{"compound": "α-Ga2O3(0001) with a ScGa overlayer", "method": "r²SCAN with HSE06 band edges", "remark": "this method failed its lab check", "n-SBH [eV]": -0.05, "p-SBH [eV]": 4.68}